DFT results

| Formula | Space group | Method | Remark | Formation energy per atom [eV/atom] | observed |
|---|---|---|---|---|---|
| tetragonal LiCo2P2 | I4/mmm | SevenNet-l3i5 (machine-learned potential) | - | -0.68 | - |
| Ti3Al5 | Cmmm | r²SCAN | - | -0.43 | - |
| NiPd7B4 | Cm | BEEF-vdW | - | -0.19 | - |
| Fr2PS5 | P-1 | r2SCAN+rVV10 | - | -0.88 | - |
| trigonal FeCo3 | P-3m1 | SevenNet-l3i5 (machine-learned potential) | - | 0.02 | - |
| Rh4Zn3Sn | R-3m | r²SCAN | - | -0.52 | - |
| orthorhombic Sr3AgAu2 | Cmmm | r²SCAN | - | -0.59 | - |
| monoclinic La2S3 | P2_1/m | r²SCAN | - | -2.47 | La2S3 (phase not stated): formation enthalpy -1205 kJ/mol (298 K) |
| SrCaPt2Cd | Imm2 | r2SCAN+SOC | - | -0.81 | - |
| orthorhombic SrYCuTe2Se | Cmcm | r2SCAN+rVV10 | - | -1.54 | - |
| trigonal Hf2ZrSn2Te10 | P-3m1 | HSE06+D3(BJ) | doubtful: it includes the strain energy of another functional's geometry | -0.63 | - |
| Li2CdGeS4 | Pmn21 | rev-vdW-DF2 | - | -0.91 | - |
| Ca3ZrTi2N6 | Pmmn | r²SCAN | - | -1.60 | - |
| trigonal KInNbCl6 | P-31c | r2SCAN+rVV10 | - | -1.61 | - |
| pyrochlore KOs2O6 | - | PBE0 | - | -1.09 | - |
| CuInAl3GaO8 | R3m | r2SCAN+D3(BJ) | doubtful: it includes the strain energy of another functional's geometry | -2.46 | - |